Calculated properties

crystal & symmetry & case & method & margin from the conduction edge up to the lowest empty d level by G0W0 from HSE06 [eV] \\
\hline
Fe2GeO4 & Fd-3m & start: HSE06 & spin-polarised G₀W₀@HSE06 & 1.33 \\
Ba2MnB6O12 & R-3 & - & spin-polarised G₀W₀@HSE06 & 1.66 \\